{"compound": "Fe6 Hf2 Ta3 Zr1", "space_group": "Cmmm, #65", "method": "DFT-r2SCAN", "remark": "another spin order may be lower", "total spin moment per formula unit [μB]": 3.66}
{"compound": "L10 FePt", "space_group": "P4/mmm", "method": "DFT-r2SCAN", "total spin moment per formula unit [μB]": 3.47}
{"compound": "KBa2SnSbH2(CN2)", "space_group": "P3m1", "method": "r2SCAN+rVV10", "total spin moment per formula unit [μB]": 0.00}
{"compound": "S6 Sc1 Y3", "space_group": "Pnnm, #58", "method": "DFT-r2SCAN", "total spin moment per formula unit [μB]": 0.00}